1. CdS(000-1)–La interface: DFT (r2SCAN) interface energy E_int -4.25 J m-2
2. La3Rh7Pd2 [R-3m, no. 166]: DFT (r2SCAN) principal EFG component Vzz at the Pd site -5.82 ×10²¹ V/m², η of the EFG at Pd 0.00, magnitude of the Pd quadrupole coupling constant 92.9 MHz, highest zero-field quadrupole resonance frequency of the Pd nuclei 27.9 MHz
3. C4H5IN2O [P-1, no. 2], (010) in-plane biaxial strain of -1.5%: rVV10 (remark: doubtful) conduction-band effective mass 1.34 m_e
4. CuCoCr4S8 [F-43m, no. 216]: DFT (r2SCAN) total magnetic moment per atom 0.59 μB per atom
5. KFeTc2O8 [C2/m, no. 12]: r2SCAN+U C_abs/V of a small sphere in water (400–700 nm) 1.8 μm²/μm³, C_abs/V of a small sphere in water (700–1350 nm) 6.6 μm²/μm³
6. AlGaN2(0001)–Y3Ge5 interface: r2SCAN with HSE06 band edges (remark: this method failed its lab check) n-type SBH 1.65 eV, p-type SBH 2.53 eV
7. MoO2(10-1) (P2_1/c)/ZnTe(110) (F-43m) interface: r2SCAN+rVV10 with HSE06 band edges (remark: this method failed a lab check: a barrier's change between two metals on one substrate) n-type SBH 1.63 eV, p-type SBH 0.401 eV
8. CsIrS2 [R-3m, no. 166]: SOGGA softest optical mode frequency at q = 0 (negative if unstable) 66.74 cm-1, ε∞ (isotropic average) 9.944, long-wavelength refractive index n∞ averaged over polarisation directions 3.153
9. RbGdTe4 [P4/nbm]: r2SCAN+rVV10 bulk modulus K 30 GPa
10. FeCo6Ga [P-6m2, no. 187]: DFT (r2SCAN) colour parameter L* 84, redness (a*) -1, CIE 1976 b* coordinate -1, CIE 1976 a,b chroma 2
11. BaSn(PO4)2 [P-3, no. 147]: DFT (r2SCAN) average Bader volume per Ba atom 24.6 Å³, average Bader volume per Sn atom 9.4 Å³, average Bader volume per P atom 2.8 Å³, average Bader volume per O atom 15.6 Å³
12. Bi2TeO6 [P2_1/c, no. 14], vacancy on the tellurium sublattice: r2SCAN with HSE06 band edges transition level (4+/3+) above Ev 0.01 eV, transition level (4+/3+) below Ec 4.90 eV, triple acceptor level (2-/3-) above Ev 2.15 eV, triple acceptor level (2-/3-) below Ec 2.77 eV, transition level (3-/6-) above Ev 2.77 eV, transition level (3-/6-) below Ec 2.14 eV